Calculated properties

1. Cr1 K2 Mn2 O6 (space group C2): r2SCAN+U shifted to the HSE06 gap refractive index approximately perpendicular to (001) at a wavelength of 589 nm 1.91, 589 nm refractive index along an indicatrix axis inclined at 8° to a 2.16, refractive index along the b axis at 589 nm 2.26
2. In1 Pd1 Pt1 Y1 (space group P-3m1): r²SCAN elastic stiffness C11 179 GPa, elastic stiffness C12 110 GPa, elastic stiffness C13 86.7 GPa, elastic stiffness C33 158 GPa, elastic stiffness C44 38.0 GPa, elastic stiffness C14 1.7 GPa
3. Ba2 H6 Zn1 (space group P-3m1), (0001) biaxial strain, ε$_{∥}$ = +2.4%, ε$_{⊥}$ = 0: PBEsol lowest zone-center optical phonon frequency (negative if imaginary) 96.34 cm-1, average ε$_{∞}$ 6.113, directionally averaged long-wavelength refractive index 2.473
4. Ca1 La1 Mg1(0 0 1) surface (space group P4/nmm), Ca termination above Mg: r²SCAN vacuum work function 3.1 eV
5. Ag2 S2 Sr1(0001) surface (space group P-3m1), Ag termination above S, from the bulk band edges: HSE06 E$_{vac}$ − E$_{CBM}$ 3.5 eV
6. Bi1 C1 Ca2 La1 (space group P4/mmm): r2SCAN+rVV10 average QTAIM atomic volume of Ca 15.0 Å³, average QTAIM atomic volume of La 24.6 Å³, average QTAIM atomic volume of C 22.3 Å³, average QTAIM atomic volume of Bi 53.5 Å³
7. TaPd9Ga2 (space group I4/mmm), I4/mmm order with 56% unlike pairs: PET-OMat-S (machine-learned potential) formation energy -0.5 eV atom⁻¹
8. zinc phosphorus triselenide (Zn$_{2}$P$_{2}$Se$_{6}$) (space group R-3), conduction-band electrons: HSE06 + spin-orbit coupling thermopower at 300 K for a doping level of 1e+18 cm⁻³ -312 μV/K, thermopower at 300 K for a doping level of 1e+19 cm⁻³ -135 μV/K, thermopower at 300 K for a doping level of 1e+20 cm⁻³ -37 μV/K
9. B1 O3 Rh1 (space group R-3c), at 300 kelvin: r²SCAN κ$_{ph}$ 63 W/m-K, lattice thermal conductivity without isotope scattering 63 W/m-K, lattice thermal conductivity including grain-boundary scattering (100 nm grains) 26 W/m-K, phonon thermal diffusivity D$_{ph}$ 23 mm²/s, C$_{V}$ per unit volume 2.72 MJ/(m³ K), heat-capacity-weighted mean anharmonic linewidth relative to frequency (%) 0.56
10. Ag1 Ga1 Se4 Sn1 (space group I-4): r2SCAN+rVV10 formation energy -0.5 eV atom⁻¹
11. Ca3 Pb1 (space group Pm-3m): r2SCAN + spin-orbit coupling (remark: The undoped crystal's own electrons and holes change the coefficient by 10 μV/K or more up to 10²⁰ per cm³ at 300 K, up to 10²¹ at 600 K and up to 10²¹ at 900 K, and the second set's often at heavier doping and lower temperature too. Those values, of which some even have their sign reversed, hang on the overlap, and on giving electrons and holes the same relaxation time. r2SCAN can close a real gap. HSE06 gives these bands no gap) intrinsic σ/τ at 300 K 20 ×10¹⁸ per Ω m s, intrinsic σ/τ at 600 K 23 ×10¹⁸ per Ω m s, intrinsic σ/τ at 900 K 29 ×10¹⁸ per Ω m s
12. La4Co3Ga16 (space group P4/mmm): r²SCAN reflectance at 450 nm 61 %, reflectance at 550 nm 60 %, reflectance at 633 nm 61 %, reflectance at 650 nm 61 %
13. Mg1 P1 Sn1(0001) surface (space group R-3m), 9.1 Å thick layer: r²SCAN average distance from each atom to its closest neighbor 2.550 Å, film thickness (nucleus to nucleus) 6.299 Å, shortest interatomic distance d$_{min}$ 2.535 Å
14. CsNaZnS2 (space group C2/c), +3% uniaxial strain along [100]: HSE06 computed lowest direct bandgap 3.531 eV, hole eff. mass (directional harmonic avg.) 1.016 m_e, strain-induced change in total energy 1.131 meV/atom, longitudinal stress in uniaxial tension (+) or compression (−) 0.506 GPa
15. As2 Co1 O7 Sr1 (space group P2$_{1}$/c): r2SCAN+U elastic stiffness C44 29.6 GPa, elastic stiffness C55 41.4 GPa, elastic stiffness C66 40.4 GPa, elastic stiffness C15 -14.2 GPa, elastic stiffness C25 -8.6 GPa, elastic stiffness C35 0.7 GPa
16. C15H13IN2OS (space group P-1): r2SCAN+rVV10 C 2p PDOS per atom integrated over occupied states 2.7, occupied C 2p band center relative to the valence band maximum -5.12 eV, H 1s PDOS per atom integrated over occupied states 0.7, occupied H 1s band center relative to the valence band maximum -6.09 eV, O 2p PDOS per atom integrated over occupied states 4.6, occupied O 2p band center relative to the valence band maximum -4.08 eV
17. K2V3O8 (space group P4bm): r2SCAN+U elastic stiffness C11 122 GPa, elastic stiffness C12 60.3 GPa, elastic stiffness C13 21.4 GPa, elastic stiffness C33 31.0 GPa, elastic stiffness C44 9.2 GPa, elastic stiffness C66 42.0 GPa
18. BaPt4Ge12 (space group Im-3): r²SCAN Ge 4p PDOS per atom integrated over occupied states 2.6, occupied Ge 4p band center relative to the Fermi level -3.12 eV
19. Al2 Ir1 Mn2 Rh1 Ti2 (space group P-4m2): r2SCAN + spin-orbit coupling magnetocrystalline anisotropy coefficient 0.51 MJ/m³, MCA energy 0.35 meV per magnetic atom
20. In2 Mg3 Sn4 (space group C2/m): r²SCAN mean net atomic charge of Mg from Bader analysis 1.44 e, mean net atomic charge of In from Bader analysis -0.34 e, mean net atomic charge of Sn from Bader analysis -0.91 e
21. BaCu2Se2 (space group Pnma): r²SCAN elastic stiffness C11 83.5 GPa, elastic stiffness C12 46.1 GPa, elastic stiffness C13 47.1 GPa, elastic stiffness C22 111 GPa, elastic stiffness C23 38.3 GPa, elastic stiffness C33 118 GPa
22. beta-Zn2P2O7 (space group C2/m), Li on Zn's site: r2SCAN with HSE06 band edges (remark: further charges may be stable) acceptor ionization energy (0/-1) 1.25 eV, (0/-1) thermodynamic transition level below the conduction band edge 4.69 eV
23. ordered Si$_{0.5}$Ge$_{0.5}$ (space group P-6m2): GFN1-xTB (tight binding) V/N 23 Å^3/atom
24. Rh1 Zr1 (space group Cmcm): r²SCAN colour parameter L* 78, a* 0.00, CIE b* 3, CIELAB chroma 3
25. spinel zinc gallate (space group Fd-3m): r²SCAN n-type DOS effective mass 0.27 m_e, effective density of states at the conduction band edge at 300 K 3.5e+18 cm^-3, ΔE to next CB 3.52 eV, hole mass 2.1 m_e, density of states effective mass of holes 13 m_e, effective DOS N$_{v}$ (T = 300 K) 1.2e+21 cm^-3
26. Li3Ba3Sm2ScO9 (space group C2221): r2SCAN+rVV10 B$_{0}$ 101 GPa
27. Cr2 K1 O8 Tl3 (space group P-3m1): r²SCAN n-type DOS effective mass 2.7 m_e, effective density of states at the conduction band edge at 300 K 1.1e+20 cm^-3, ΔE to next CB 0.00 eV, hole mass 1.6 m_e, density of states effective mass of holes 1.6 m_e, effective DOS N$_{v}$ (T = 300 K) 5.2e+19 cm^-3
28. C1 Ge7 (space group P-43m), (111) biaxial strain, ε$_{∥}$ = +1.6%, ε$_{⊥}$ = 0: TPSS N(E) within ~0.2 eV of E$_{F}$ 0.090 states/eV per atom
29. As4 Ba1 K5 Nb1 (space group Cc): r2SCAN+rVV10 formation energy -0.8 eV atom⁻¹
30. WSTe (space group R3m): HISS computed band-gap energy 0.8 eV
31. Pd3Cu2Au4 (space group C2/m): r²SCAN nearest-neighbour bond length d(Cu–Au) 2.67 Å, nearest-neighbour bond length d(Pd–Cu) 2.71 Å, nearest-neighbour bond length d(Pd–Au) 2.73 Å
32. Hf3Ni2Cu3 (space group P-62m): r²SCAN wavelength of the dip in R(λ) 520 nm, dip reflectivity R$_{dip}$ 48 %